First-principles data

r2SCAN meta-GGA predicts that BaO$_{2}$ in Cmce has a CBM effective mass of 4.20 mₑ.